Calculated properties

compound; symmetry; method; remark; result
RhTiAs; No. 62; r2SCAN+SOC; The undoped crystal's own electrons and holes change the coefficient by 10 μV/K or more up to 10²¹ per cm³ at 300 K, up to 10²¹ at 600 K and up to 10²¹ at 900 K, and the second set's often at heavier doping and lower temperature too. Those values hang on the overlap, and on giving electrons and holes the same relaxation time. r2SCAN can close a real gap. HSE06 gives these bands no gap; "300 K thermoelectric power (TEP) without doping 25 μV/K; 600 K thermoelectric power (TEP) without doping 16 μV/K; 900 K thermoelectric power (TEP) without doping 14 μV/K"
AlAu2Mg3; No. 72; r²SCAN; -; "width of the hyperbolic frequency range 0.00 eV; avg. Im ε_inter for λ from 800 to 2500 nm 69"
Cu2BaGe; No. 194; SevenNet-l3i5 (machine-learned potential); -; lowest zone-center optical phonon frequency (negative if imaginary) 19.62 cm⁻¹
L10 NiMn; -; PBEsol+DMFT; -; "largest long-lived d-shell local moment in the paramagnetic state 3.530 μ_B; maximum equal-time d-shell moment 3.682 μ_B"